{"compound": "bilayer CuTe2Cl", "method": "r2SCAN+rVV10", "work of separation [J/m²]": 0.326, "shear stiffness K_s [GPa/nm]": 20.8, "z_min(upper-layer nuclei) − z_max(lower-layer nuclei) [Å]": 2.613}
{"compound": "AgAlTe2(103) (I-42d) on top of MoS2(0001) (R3m)", "method": "r2SCAN+rVV10", "work of separation [J/m²]": 0.23, "closest atomic contact across the interface [Å]": 2.65, "interface dipole potential step ΔV [eV]": 0.21}
{"compound": "Mg(0001) coating on Y-terminated YB2(11−21)", "method": "r2SCAN+rVV10", "work of separation [J/m²]": 1.39, "min(W_sep, 2γ_metal) [J/m²]": 1.33, "wetting angle [deg]": 0, "interface spacing [Å]": 2.09}
{"compound": "Ta2B(101) (I4/mcm) on top of V2AlC(0001) (P6_3/mmc)", "method": "r2SCAN+rVV10", "work of separation [J/m²]": 4.91, "closest atomic contact across the interface [Å]": 2.20, "contact potential [eV]": -1.26}